rVV10 run on MoGaOI4 (C2) finished: unit cell volume = 427.3 Å³, number of formula units Z = 2
rigid-ion Morse (force field) run on monoclinic Sr3CaZn4O8 (Pm, No. 6) finished: unit cell volume = 215.7 Å³, number of formula units Z = 1